First-principles data

Q: What does r²SCAN, of the electrons alone give for the silver magnesium chloride AgMgCl3 (space group Cmcm)?
A: The refractive index is 1.863 and the birefringence Δn is 0.022.

Q: What does r²SCAN, of the electrons alone, at long wavelengths give for Bi2ScInO6 (space group R3)?
A: The refractive index is 2.317 and the birefringence Δn is 0.075.

Task: estimate the r²SCAN, of the electrons alone, at long wavelengths result for cubic calcium fluoride.
Answer: refractive index 1.480 and birefringence Δn 0.000
Measurements on it find a refractive index of 1.433 (fluorite, at 589 nm). Measurements on CaF2 (Fm-3m) find a size of the birefringence of 0.0025 (evaporated film, from columnar microstructure, optic axis normal to film).

Q: What does r²SCAN, of the electrons alone, at long wavelengths give for PtSnSe (space group P213)?
A: The refractive index is 4.670 and the birefringence Δn is 0.000.

Q: What does r²SCAN, of the electrons alone, at long wavelengths give for the strontium calcium nitride SrCa2N2 (space group P-3m1)?
A: The refractive index is 2.346 and the birefringence Δn is 0.075.

Task: estimate the r²SCAN, of the electrons alone, at long wavelengths result for BiCd2O6As (space group Cmc21).
Answer: refractive index 2.036 and birefringence Δn 0.124

Q: What does r²SCAN, of the electrons alone, at long wavelengths give for IrAsTe (space group P213)?
A: The refractive index is 4.132 and the birefringence Δn is 0.000.

Q: What does r²SCAN, of the electrons alone give for Li5NBr2 (space group Immm)?
A: The refractive index is 1.857 and the birefringence Δn is 0.027.

Task: estimate the r²SCAN, of the electrons alone, at long wavelengths result for the strontium calcium titanium oxide SrCaTi2O6 (space group Pmc21).
Answer: refractive index 2.334 and birefringence Δn 0.042

Task: estimate the r²SCAN, of the electrons alone, at long wavelengths result for sodium germanate (Na2GeO3) (space group Cmc21).
Answer: refractive index 1.604 and birefringence Δn 0.022
Experimentally, it has a refractive index of 1.59 (orthorhombic, at 589 nm, single value).

Task: estimate the r²SCAN, of the electrons alone, at long wavelengths result for Ruddlesden-Popper ZrSr2O4.
Answer: refractive index 1.970 and birefringence Δn 0.025

Task: estimate the r²SCAN, of the electrons alone result for the thallium actinium selenide TlAcSe2 (space group R-3m).
Answer: refractive index 2.538 and birefringence Δn 0.003

Q: What does r²SCAN, of the electrons alone, at long wavelengths give for ZnBe(SeCN)4 (space group P-4)?
A: The refractive index is 1.733 and the birefringence Δn is 0.193.